TaTi2C2 in C2/c, monoclinic was studied in LDA, where its net magnetic moment μ equals 0.00 μB per atom. Within r²SCAN+U, InCu3O6 in Cmmm, orthorhombic is found to have a net magnetic moment μ of 0.00 μB per atom. HgAgRb2Cl6 in P21/c, monoclinic was studied in r²SCAN+rVV10, where its net magnetic moment μ equals 0.00 μB per atom. Within HSE06, rhombohedral LaAlO3 in R-3c is found to have a net magnetic moment μ of 0.00 μB per atom. Within r²SCAN+U+rVV10, InCo2CsCl8 in R-3, rhombohedral is found to have a net magnetic moment μ of 0.00 μB per atom. Within r²SCAN+rVV10, Mg3HgPo4 in I-42m is found to have a net magnetic moment μ of 0.00 μB per atom. Within r²SCAN+rVV10, Cd4TeSe3 in P-43m, cubic is found to have a net magnetic moment μ of 0.00 μB per atom. Within HSE06, TiZnN2 in P3m1, trigonal is found to have a net magnetic moment μ of 0.00 μB per atom. CePb2CsCl8 in P2/m, monoclinic was studied in r²SCAN+U, where its net magnetic moment μ equals 0.08 μB per atom. SnY5Se5 in C2/m, monoclinic was studied in r²SCAN, where its net magnetic moment μ equals 0.00 μB per atom. rock-salt ZrN in Fm-3m was studied in r²SCAN, where its net magnetic moment μ equals 0.00 μB per atom. Within r²SCAN+rVV10, Co2TeSe3 in C2/m is found to have a net magnetic moment μ of 0.00 μB per atom. Al2TiLa3O9 in P-3m1, trigonal (pressure: 3 GPa) was studied in HSE06, where its net magnetic moment μ equals 0.07 μB per atom. Within r²SCAN, Zr2PtAuAl2 in P-6m2 is found to have a net magnetic moment μ of 0.19 μB per atom. NbErSi in P4/nmm, tetragonal was studied in r²SCAN (remark: 4f moments left out), where its net magnetic moment μ equals 0.22 μB per atom. Within r²SCAN+U, RuMnCuO6 in C2/c, monoclinic is found to have a net magnetic moment μ of 0.00 μB per atom. PF3 in I-43d, cubic was studied in HSE06+D3, where its net magnetic moment μ equals 0.00 μB per atom. MgHg4SeS4 in I-4 was studied in r²SCAN, where its net magnetic moment μ equals 0.00 μB per atom. Within r²SCAN, Co2Mn5Cr in I4/mmm, tetragonal is found to have a net magnetic moment μ of 1.15 μB per atom. InLiGeO4 in P4122, tetragonal was studied in HSE06, where its net magnetic moment μ equals 0.00 μB per atom. Within GGA-PBEsol, Ni2MgO5 in Cmcm, orthorhombic (moments aligned ferromagnetically) is found to have a net magnetic moment μ of 0.26 μB per atom. Within r²SCAN, FeMnLa3S7 in P63, hexagonal is found to have a net magnetic moment μ of 0.00 μB per atom. Within r²SCAN, LiSi2N3 in Cmc21, orthorhombic is found to have a net magnetic moment μ of 0.00 μB per atom. Fe3V2Ta in P4/mmm, tetragonal was studied in r²SCAN, where its net magnetic moment μ equals 0.49 μB per atom. Within MS-PBEl, FeAsS4 in C2/m, monoclinic (remark: not the ground state) is found to have a net magnetic moment μ of 0.17 μB per atom. 4H-MnSrO3 was studied in r²SCAN+U, where its net magnetic moment μ equals 0.00 μB per atom. YPtCrO5 in P-1 was studied in r²SCAN+U (remark: the magnetic order is undecided), where its net magnetic moment μ equals 0.09 μB per atom. Within r²SCAN, SrLaN2 in C2/m is found to have a net magnetic moment μ of 0.00 μB per atom. Au2AgTi in P4/mmm, tetragonal was studied in r²SCAN, where its net magnetic moment μ equals 0.25 μB per atom. Within r²SCAN, TlMnTc2O8 in C2/m is found to have a net magnetic moment μ of 0.33 μB per atom. PuCa5S6 in C2/m, monoclinic was studied in r²SCAN, where its net magnetic moment μ equals 0.48 μB per atom. Within r²SCAN, AgIrPr2 in P4/mmm, tetragonal (remark: 4f moments left out) is found to have a net magnetic moment μ of 0.00 μB per atom.